r2SCAN run on AgCuAl2S4 (I-42m), point defect Co(Al), 1-in-8 replacement finished: substitutional energy = 2.3 eV
r2SCAN run on zinc-blende ZnS, point defect Ta(Zn), 1-in-27 replacement (remark: doubtful) finished: substitutional energy = 3.4 eV
r2SCAN run on BTO (Amm2), point defect As(Ti), 1-in-6 replacement (remark: doubtful) finished: substitutional energy = 7.4 eV
r2SCAN run on CaMgZn2Al2 (P-3m1), Ga substituting for Zn, 1 in 12 finished: substitutional energy = -0.2 eV
PBEsol run on Ca2RhNiGe2 (P-4m2), point defect Fe(Rh), 1-in-4 replacement finished: substitutional energy = 0.8 eV
BLYP run on Ba2PdO2F2 (I4/mmm), point defect Rb(Ba), 1-in-10 replacement (remark: doubtful: it includes the strain energy of another functional's geometry) finished: substitutional energy = 3.7 eV
r2SCAN+D3(BJ)-ATM run on CuPtF6 (R-3), V substituting for Pt, 1 in 4 (remark: doubtful: it includes the strain energy of another functional's geometry) finished: substitutional energy = -8.4 eV
PBEsol run on ordered K0.6Na0.4I (Immm), point defect Te(I) (next to 4 K and 2 Na), 1-in-15 replacement finished: substitutional energy = 2.7 eV
r2SCAN run on CaHBr2 (P-1), point defect Cl(Br) (site 2 of 2), 1-in-16 replacement finished: substitutional energy = -0.4 eV
r2SCAN+SOC run on Ti2Mo4Si5 (C2/c), point defect Al(Si) (next to 6 Mo, 3 Si and 1 Ti), 1-in-20 replacement (remark: doubtful: it includes the strain energy of another functional's geometry) finished: substitutional energy = 0.3 eV
PET-OMat-S (machine-learned potential) run on barium disilicide (R-3m), point defect As(Si) (site 2 of 2), 1-in-16 replacement finished: substitutional energy = -0.2 eV
r2SCAN+SOC run on Hf6IrSb2 (P31m), point defect In(Sb), 1-in-6 replacement (remark: doubtful: it includes the strain energy of another functional's geometry) finished: substitutional energy = 1.3 eV
r2SCAN+SOC run on Hf2MoPtSi2 (Pmc2_1), point defect Ga(Si) (site 1 of 2), 1-in-8 replacement (remark: doubtful: it includes the strain energy of another functional's geometry) finished: substitutional energy = 0.8 eV
LDA run on NbCuAl2 (P4/mmm), point defect Pd(Cu), 1-in-8 replacement (remark: doubtful: it includes the strain energy of another functional's geometry) finished: substitutional energy = -0.8 eV
HSE06 run on LaPtAs (P6_3/mmc), point defect Zn(As), 1-in-12 replacement finished: substitutional energy = 2.1 eV
HSE06 run on Sr2Pd3InGe4 (C222), point defect Si(Ge) (site 2 of 3), 1-in-12 replacement finished: substitutional energy = 0.0 eV
r2SCAN+SOC run on TaNb2Ge6 (C222), Hf substituting for Ta, 1 in 4 (remark: doubtful: it includes the strain energy of another functional's geometry) finished: substitutional energy = -0.7 eV
MACE-MPA-0 (machine-learned potential) run on ordered Sn1.5GeSi0.5N4 (R3m), point defect O(N) (site 1 of 4), 1-in-32 replacement finished: substitutional energy = -2.5 eV
rVV10 run on IrSnSe4 (C2/m), Cl substituting for Se (next to 1 Ir and 2 Sn), 1 in 24 finished: substitutional energy = -1.3 eV
BEEF-vdW run on Cd6STe5 (P3m1), point defect Al(Cd) (site 4 of 6), 1-in-18 replacement (remark: doubtful: it includes the strain energy of another functional's geometry) finished: substitutional energy = 0.7 eV
r2SCAN run on YRuSi (P4/nmm), point defect Pd(Ru), 1-in-8 replacement finished: substitutional energy = -0.2 eV
HSE06 run on ZrTiTe4 (P2/m), Ni substituting for Ti, 1 in 4 (remark: doubtful: it includes the strain energy of another functional's geometry) finished: substitutional energy = 2.7 eV
rev-vdW-DF2 run on ordered NbWSe2.5Te1.5 (P1), point defect Bi(Te) (site 3 of 3), 1-in-6 replacement finished: substitutional energy = 0.9 eV
PET-OMat-S (machine-learned potential) run on NiCu2In (P4/mmm), point defect Sn(In), 1-in-8 replacement finished: substitutional energy = -0.1 eV